Within r2SCAN+rVV10, monoclinic Cu₂IO₆ (C2/c) is found to have a formation energy per atom of -0.48 eV per atom.
AlB2-type ZrB2 (P6/mmm) (at 10 GPa) was studied in PBEsol, where its change in cell volume equals -3.651 %.
tetragonal Nd₂CuO₄ (I4/mmm) was studied in HSEsol, where its theoretical energy band gap equals 0.00 eV.
Si3HfCN3 (P4mm) was studied in SevenNet-0 (machine-learned potential), where its formation energy per atom equals -0.40 eV per atom.
monoclinic Cs₂CO₃ (P2₁/c) was studied in r2SCAN, where its formation energy per atom equals -1.88 eV per atom. As measured, Cs2CO3 (P21/c) has a formation enthalpy of -1139.7 kJ/mol (298 K).
Within PET-OMat-S (machine-learned potential), trigonal Pd₂CuSb (P3m1) is found to have a compression modulus of 99 GPa.
tetragonal Tl₇Fe₂O₂Cl₈ (I4/mmm) was studied in PBEsol, where its V/N equals 23.9 A^3/atom.
Within B3PW91, rock-salt BaTe is found to have a theoretical minimum direct band gap of 3.142 eV.